Computed values

formula	symmetry	case	theory	colour coordinate b*	C*_ab	integrated solar absorptance A_sol of an optically flat surface [%]	visible light transmission (VLT) at 10 nm film thickness [%]	bandwidth of hyperbolic dispersion [eV]	reflectance difference between polarizations at 633 nm [points]
Pr5Si4	P41212	wavelength: 633, thickness: 10	DFT (PBEsol)	1	1	50	29	0.00	1